Computed values

r2SCAN gives CoIrCuSi (No. 216) a plasma energy ħω_p of 4.97 eV, a square root of the mean-square Fermi velocity of 6.56 ×10⁵ m/s and a λ × ρ_0 of 13.4 ×10⁻¹⁶ Ω m².